DFT results

Ge1 S4 Si3 V4 (I-42m) by r²SCAN+rVV10 -> density of states within about 0.4 eV of the Fermi level 0.549 states/eV per atom